DFT results

1. Cr7Ge (I4/mmm): PET-OMat-S (machine-learned potential) cell volume (Z = 2) 191.9 Å³
2. MoSeTe (Cm): rev-vdW-DF2 cell volume (24 atoms) 551.8 Å³
3. NaTlBa2Br6 (R3, rhombohedral): r²SCAN+rVV10 cell volume (hexagonal axes, 30 atoms) 1159 Å³, volume per atom 38.62 Å³
4. tin(II) chloride fluoride (P63/mmc, hexagonal): MACE-MPA-0 (machine-learned potential) cell volume (6 atoms) 191.9 Å³, volume per atom 31.98 Å³
5. VTaCO (P-6m2, hexagonal): LAK cell volume 48.25 Å³, number of formula units Z 1, volume per atom 12.06 Å³
6. Li5Mn3Ti2O10 (P-1): r²SCAN+U cell volume 188.6 Å³, number of atoms in the cell 20
7. TaCu2 (P63/mmc, hexagonal): HISS+SOC cell volume 83.26 Å³, number of formula units Z 2, volume per atom 13.88 Å³
8. Sc2LuAlO6 (R3): MACE-MPA-0 (machine-learned potential) cell volume (hexagonal axes, Z = 3) 341.9 Å³
9. TiNbRu2 (P4/mmm, tetragonal): GGA-PBEsol cell volume (Z = 1) 58.94 Å³
10. WMoS2Se2 (P3m1, trigonal): PET-MAD-S 1.6+D3(BJ) (machine-learned potential) cell volume 115.2 Å³, number of formula units Z 1
11. pyrargyrite (silver thioantimonite): r²SCAN cell volume (hexagonal axes) 957.2 Å³, number of atoms in the cell 42
12. Pd3Te (I-4, tetragonal): r²SCAN cell volume 556.9 Å³, number of formula units Z 8
13. NaGeON (Pca21, orthorhombic): r²SCAN cell volume 207.2 Å³, number of formula units Z 4
14. Au5Sn (R32): GGA-PBEsol cell volume (hexagonal axes, Z = 3) 321.5 Å³
15. AlVO4-type aluminum phosphate: r²SCAN cell volume (36 atoms) 367.6 Å³
16. Cu2InBS4 (I-42m): r²SCAN cell volume (16 atoms) 276.5 Å³, volume per atom 17.28 Å³
17. Y3CuZn2 (P4/mmm, tetragonal): GGA-PBEsol cell volume 127.2 Å³, number of atoms in the cell 6, volume per atom 21.20 Å³
18. Hf2Mo3Pt (R-3m): r²SCAN cell volume (hexagonal axes) 317.0 Å³, number of atoms in the cell 18
19. NaBaP3O9 (P212121, orthorhombic): vdW-DF-cx cell volume 787.4 Å³, number of atoms in the cell 56
20. CuAu-type NiPt: SevenNet-l3i5 (machine-learned potential) cell volume 26.97 Å³, number of atoms in the cell 2
21. KPbPuCl6 (P42nm, tetragonal): r²SCAN+rVV10 cell volume (Z = 2) 593.1 Å³
22. H2Ca2O3 (P-3m1, trigonal): r²SCAN+rVV10 cell volume (7 atoms) 82.23 Å³
23. LaScPtPdZn4 (Amm2, orthorhombic): HSE (remark: doubtful: it relaxed to a cell whose proportions differ from the given one's by over 8%) cell volume (Z = 2) 302.4 Å³
24. Mo3NbN4 (P4/mmm): PET-OMat-S (machine-learned potential) cell volume (Z = 1) 83.35 Å³
25. zinc-blende aluminum phosphide: r²SCAN+D3(BJ) cell volume (Z = 4) 162.7 Å³
26. Rb2Cs2Zn4As3P (Cm, monoclinic): PET-MAD-S 1.6 (machine-learned potential) cell volume 692.6 Å³, number of atoms in the cell 24, volume per atom 28.86 Å³
27. SnO2 (C2221): SevenNet-0 (machine-learned potential) cell volume 569.1 Å³, number of atoms in the cell 24
28. Na3(HSO4)(SO4)·2H2O (P1, triclinic): r²SCAN cell volume 215.6 Å³, number of atoms in the cell 20, volume per atom 10.78 Å³
29. Ga4PN2Sb (Pm): HISS cell volume (Z = 1) 130.4 Å³
30. HgZnSSe (R3m, rhombohedral): Stillinger-Weber (force field) cell volume (hexagonal axes) 572.8 Å³, number of atoms in the cell 24
31. HfTe4 (P21/m): r²SCAN+D4 cell volume 337.8 Å³, number of formula units Z 2
32. arsenic trioxide (P-3m1, trigonal): AM05 cell volume 58.67 Å³, number of formula units Z 1